Simulation summary

crystal & space group & theory & result \\
\hline
Ga₃Al₃PSb₅ & #156 & PET-MAD-S 1.6 (machine-learned potential) & unit-cell volume (12 atoms) 331.4 Å³ \\
YSc₄GaN₆ & #99 & DFT (PBEsol) & unit cell volume 139.1 Å³; number of atoms in the cell 12 \\
SrCaHgGe & #119 & r²SCANh & cell volume (Z = 2) 220.2 Å³ \\
TeP₂O₆F₂ & #147 & SevenNet-0+D3(BJ) (machine-learned potential) & volume of the unit cell 162.0 Å³; number of atoms in the cell 11; volume per atom 14.73 Å³ \\
Hg5ZnS2Te4 & P3m1 & Stillinger-Weber (force field) & cell volume V (Z = 1) 355.5 Å³; volume per atom 29.63 Å³ \\
hcp Ba & P63/mmc & DFT (PBEsol) & unit cell volume (2 atoms) 115.8 Å³ \\
CuAgCdSnS₂Se₂ & #1 & r²SCAN+D3(BJ) & conventional cell volume (8 atoms) 191.9 Å³; volume per atom 23.98 Å³ \\
KLaSn2O6 & P4/mmm & DFT (PBEsol) & conventional cell volume 134.0 Å³; number of formula units Z 1 \\